Simulation summary

Within DFT (LDA), Zr3PdAl3Si2 (space group P-62m) is found to have a cell volume V (Z = 1) of 147.4 Å³.
Within DFT (PBEsol), CsRbAuCl (space group F-43m) is found to have a cell volume V of 539.7 Å³ and a number of atoms in the cell of 16.
Within DFT (r2SCAN), holmium thiophosphate (HoPS4) (space group I4_1/acd) is found to have a unit cell volume of 2173 Å³ and a number of formula units Z of 16.
FeNbSe4 (space group P-6m2) was studied in rev-vdW-DF2, where its unit cell volume equals 121.7 Å³, its number of atoms in the cell equals 6 and its volume per atom equals 20.28 Å³.
Within MACE-MPA-0 (machine-learned potential), Co2Ni3Si10 (space group Immm) is found to have a unit cell volume (Z = 2) of 395.7 Å³.
Sr2CrOsO6 (space group P4/mbm) was studied in r²SCAN+U, where its unit cell volume equals 237.6 Å³ and its number of atoms in the cell equals 20.
Within DFT (PBEsol), Ba3LaO4 (space group I4/mmm) is found to have a cell volume V (Z = 2) of 310.7 Å³ and a volume per atom of 19.42 Å³.
Zr4Ni (space group I4/mmm) was studied in SOGGA, where its conventional cell volume equals 194.9 Å³ and its number of formula units Z equals 2.
Within PBE+D3, Tl3CuNb2Se12 (space group P2_1/c) (remark: D3 may have made this false) is found to have a unit cell volume of 1904 Å³, a number of atoms in the cell of 72 and a volume per atom of 26.44 Å³.
Within hybrid DFT (HSE06), ordered Si0.75Ge0.25SSe (space group P1) is found to have a cell volume (12 atoms) of 302.4 Å³.
ordered Hf0.5Ti0.5PdCuAl (space group P-4m2) was studied in DFT (r2SCAN), where its unit cell volume equals 118.9 Å³ and its number of atoms in the cell equals 8.
Ag2ReMoO6 (space group R-3) was studied in MACE-MPA-0 (machine-learned potential), where its unit cell volume (hexagonal axes, Z = 3) equals 368.6 Å³.
Within rVV10, Y2ZnNi3 (space group R-3m) is found to have a unit cell volume (hexagonal axes) of 298.5 Å³ and a number of formula units Z of 3.
MgLaCu2 (space group P6_3/mmc) was studied in SevenNet-0 (machine-learned potential) (remark: doubtful: it relaxed to a cell whose proportions differ from the given one's by over 8%), where its volume of the conventional unit cell (Z = 2) equals 165.7 Å³.
Within DFT (r2SCAN), ordered Pt2Al1.5In1.5 (space group Cm) is found to have a volume of the unit cell (20 atoms) of 358.6 Å³.
AgFe2Mo3O12 (space group P-1) was studied in r²SCAN+U, where its unit cell volume equals 513.7 Å³, its number of formula units Z equals 2 and its volume per atom equals 14.27 Å³.